When an Al2 O4 Pb1(120) slab (#40) (half a plane of O termination above O and Al) is calculated with DFT-r2SCAN, the specific surface energy is 1.45 J m-2. We ran r2SCAN+rVV10 on C28H12F4I2N2 (#2) and found that its effective electron mass in the a direction is 3.2 m₀. When InP(110)/Gd3Ga5O12(110) is calculated with r2SCAN+rVV10, the ideal work of separation (W_sep) is 1.15 J m-2, the shortest interfacial contact distance is 2.14 Å and the interface dipole potential is 1.29 eV. We ran DFT-r2SCAN on ordered LaAl1.5Ga0.5 (#25) (lattice parameters set to La2Al3Si values) (remark: doubtful) and found that its near-Fermi-level density of states (DOS, window half-width ≈ 0.2 eV) is 0.560 states/eV per atom. When Au1 La2 Pt4 Si3 (#115) is calculated with DFT-r2SCAN, the wavelength of the dip in reflectivity is 530 nm and the reflectivity at the bottom of the spectral dip is 43 %. When Fe1 Ni3 (#65) is calculated with DFT-r2SCAN, the volume-specific absorption cross-section σ_abs/V of a small sphere in H₂O (400–700 nm) is 13 μm²/μm³ and the volume-specific absorption cross-section σ_abs/V of a small sphere in H₂O (700–1350 nm) is 4.2 μm²/μm³. We ran DFT-PBEsol on As4 Ir1 Ni1 Ru2 Sr2 (#21) and found that its theoretical energy gap is 0.00 eV. We ran r2SCAN+rVV10 on a Ge1 S2 Sr2 Te2(11-2) slab (#11) and found that its specific surface energy is 0.48 J m-2.